Simulation summary

Bi2OSe2 (space group Cmc21)
functional: r2SCAN and r2SCAN+rVV10
remark: signs depend on the cell's orientation
ionic contribution to the clamped EO tensor element r33: -7.03 pm/V
ionic contribution to the clamped EO tensor element r51: 6.83 pm/V
ionic contribution to the clamped EO tensor element r23: 3.52 pm/V
ionic contribution to the clamped EO tensor element r42: 3.41 pm/V
ionic contribution to the clamped EO tensor element r13: -0.97 pm/V

wurtzite BeTe (space group P63mc), Cu on Be's site, in the growth that favours it most
functional: r2SCAN with HSE06 band edges
remark: further charges may be stable
formation energy with the Fermi level at midgap: -0.37 eV

Re3Si4 (space group I4/mmm), at 4 GPa
functional: GGA-PBEsol
near-Fermi-level density of states (DOS, window half-width ≈ 0.2 eV): 0.386 states/eV per atom

Zr3Sr2O8 (space group C2/m), La-on-Sr substitution, in the growth that favours it most
functional: r2SCAN with HSE06 band edges
remark: further charges may be stable
defect formation energy at the valence band maximum (q = +1): -4.65 eV
defect formation energy at the valence band maximum (q = 0): 0.21 eV

Pd3In2As (space group Cmcm)
functional: r²SCAN
palladium 4d density of states at the Fermi energy per eV per palladium atom: 0.36
indium 5s density of states at the Fermi energy per eV per indium atom: 0.078
indium 5p density of states at the Fermi energy per eV per indium atom: 0.44
arsenic 4s density of states at the Fermi energy per eV per arsenic atom: 0.043
arsenic 4p density of states at the Fermi energy per eV per arsenic atom: 0.56

HfZrSi (space group P-62m)
functional: r²SCAN
calculated energy gap: 0.00 eV

MgSb2O10P2 (space group P1)
functional: r²SCAN
C45: 1.3 GPa
C46: 9.2 GPa
C56: 12.5 GPa

Pd2IrLa4 (space group C2/m)
functional: r²SCAN
shear modulus: 13.1 GPa
modulus of elasticity in tension: 36.5 GPa
lateral contraction ratio ν: 0.39
calculated density: 7.93 g/cm3
modulus of hydrostatic compression: 51.3 GPa
universal anisotropy index A^U: 1.7

CrSc3O6 (space group R-3)
functional: HSE
remark: the magnetic order is undecided
magnetic moment: 0.00 μB per atom

ZnAg2Ca3 (space group P4/mmm), (0 0 1) surface, Ag termination above Ca and Zn and, on the other side, Ca termination above Ag, Ca and Zn
functional: r²SCAN
mean surface excess energy per unit area: 0.84 J m-2
average tensile surface stress (τ11 + τ22)/2: 0.0 N/m

NbHfVS6 (space group R3)
functional: PBEsol+DMFT
maximum dynamically screened moment of a d shell in the paramagnetic state: 1.378 Bohr magnetons
instantaneous d-shell moment (maximum over sites): 2.112 Bohr magnetons
ratio of the quasiparticle effective mass to the band mass: 2.201

Pm-3m RbCaF3(100) on I4/mmm Rb2CaH4(001), fit 2
functional: r2SCAN+rVV10
work of separation per unit area: 0.363 J m-2
closest atomic contact across the interface: 2.29 Å
interfacial dipole energy: -0.674 eV